DFT results

DFT-r2SCAN predicts that Sc6MgBi2 (space group No. 189) has a zz component of the Mg electric-field-gradient tensor in its principal axis system of 0.99 ×10²¹ V/m², an asymmetry parameter η of the Mg EFG tensor of 0.00, a magnitude of e²qQ/h at the Mg site of 4.75 MHz, a highest Mg NQR frequency of 1.42 MHz, a zz component of the Bi electric-field-gradient tensor in its principal axis system of 6.74 ×10²¹ V/m² and an asymmetry parameter η of the Bi EFG tensor of 0.00. DFT-PBEsol predicts that Sr2CaBi2 (space group No. 36) (+2% biaxial strain parallel to (001)) has a lattice constant a of 5.225 Å, a b of 19.36 Å, a c-axis lattice parameter of 7.279 Å, a theoretical density of 5.713 g/cm3, a mean NN distance of 3.265 Å and a minimum distance from Bi to its nearest neighbors of 3.065 Å. DFT-r2SCAN predicts that Ba3NiPt5 (space group No. 164) has a net magnetic moment μ of 0.00 μB/atom. r2SCAN with HSE06 band edges gives a Bi_i center in Bi3Al5O12 (space group No. 230) a ZPL for capture of a valence-band hole (initial charge state +1) of 2.43 eV and a reorganization energy for hole capture by the q = +1 defect of 1.81 eV. DFT-PBEsol predicts that Fe3GaCd2 (space group No. 123) (remark: doubtful: the cells may differ in a second way, such as a distortion that only some of them made, so their differences needn't come from the stated change) has a max. atomic spin moment m_s of 2.544 μ_B, a magnetocrystalline anisotropy K per atom (K > 0 for an easy axis) of 0.003 meV per atom, a magnetocrystalline anisotropy energy density (positive for an easy axis) of 0.029 MJ/m³ and an orbital magnetic moment of the most magnetic element of 0.078 μ_B. DFT-HSE06 gives C9H8BrNO2 (space group No. 2) a computed minimum direct energy gap of 2.77 eV and a computed fundamental gap including spin–orbit effects of 2.68 eV. r2SCAN with spin–orbit coupling gives CuHg2AlTe4 (space group Pmn21) a valence-band spin splitting Δ_v of 1 meV, a valence-band spin-splitting coefficient α of 0.29 eV Å, a magnitude of the conduction-band spin splitting of 4 meV and a spin-splitting coefficient α_CB of 0.57 eV Å. r2SCAN+rVV10 predicts that TcOF4 (space group No. 176) has a magnitude of e²qQ/h at the O site of 1.33 MHz and a highest O NQR frequency of 0.383 MHz. r2SCAN with HSE06 band edges gives a V_B center in stillwellite-type barium borophosphate a charge-state transition level (+/0) referenced to the VBM of 1.43 eV, a charge-state transition level (+/0) under the CBM of 6.10 eV, a charge-state transition level (0/2-) referenced to the VBM of 2.38 eV, a charge-state transition level (0/2-) under the CBM of 5.15 eV, a charge-state transition level (2-/3-) referenced to the VBM of 3.12 eV and a charge-state transition level (2-/3-) under the CBM of 4.41 eV. DFT-r2SCAN gives Sc5GaN6 (space group No. 10) an electron effective mass m* of 0.28 m0. DFT-r2SCAN gives Gd3AgO6 (space group No. 2) a Weiss constant θ of -20 K. HSE06 with spin–orbit coupling gives electrons in molybdenum(VI) oxide (MoO3) (space group No. 161) a thermopower S with 1e+18 carriers/cm³ at 900 K of -802 μV K⁻¹, a thermopower S with 1e+19 carriers/cm³ at 900 K of -603 μV K⁻¹, a thermopower S with 1e+20 carriers/cm³ at 900 K of -406 μV K⁻¹ and a thermopower S with 1e+21 carriers/cm³ at 900 K of -214 μV K⁻¹.